r2SCAN gives NbB2 in R-3m a unit cell volume (hexagonal axes) of 177.8 Å³ and a number of atoms in the cell of 18.

LDA gives Ru2CeSi2 in I4/mmm a unit cell volume (Z = 2) of 163.2 Å³.

LDA gives AlCd2AuSe4 in I-42m a unit cell volume (Z = 2) of 404.1 Å³.

r2SCAN gives Al3As2Sb in Pmn21 a unit cell volume (Z = 2) of 299.1 Å³ and a volume per atom of 24.93 Å³.

PET-OMAD-S (machine-learned potential) predicts that Sr4In2Au6Sn7Ge in I-42m has a unit cell volume of 990.1 Å³ and a number of formula units Z of 2.

PBE predicts that SnZrPb2O6 in P4mm has a unit cell volume (10 atoms) of 145.9 Å³.

PET-OMat-S (machine-learned potential) predicts that Sn8Rh4La3Ca in Cm has a unit cell volume (32 atoms) of 758.6 Å³.

optB88-vdW gives Ta2WMo in P4/mmm a unit cell volume of 67.65 Å³ and a number of atoms in the cell of 4.

HSE06 gives ZnMgSe2 in Cm a unit cell volume of 395.9 Å³, a number of atoms in the cell of 16 and a volume per atom of 24.74 Å³.

PBEsol predicts that cubic AlF3 has a unit cell volume of 46.78 Å³ and a number of formula units Z of 1.

PBEsol predicts that NaCl-type GdN has a unit cell volume of 119.3 Å³ and a number of formula units Z of 4.

r2SCAN gives PbGe3 in Cmcm a unit cell volume of 435.6 Å³ and a number of formula units Z of 4.

SCAN gives half-Heusler IrHfAs a unit cell volume of 220.0 Å³ and a number of formula units Z of 4.

r2SCAN gives LuZrCdTl5 in P4mm a unit cell volume of 209.4 Å³ and a number of formula units Z of 1.

SevenNet-l3i5+D3(BJ) (machine-learned potential) predicts that LaFCl2 in R3m has a unit cell volume (hexagonal axes) of 280.7 Å³ and a number of formula units Z of 3.

r2SCAN gives NbV2Pd9 in P4/mmm a unit cell volume of 179.0 Å³ and a number of formula units Z of 1.